HfPdAg [I4mm] / r²SCAN / ⟨q_Bader⟩(Hf) 1.74 e / ⟨q_Bader⟩(Pd) -1.06 e / ⟨q_Bader⟩(Ag) -0.68 e
(210) B2 OsAl surface / r²SCAN / vacuum work function 4.55 eV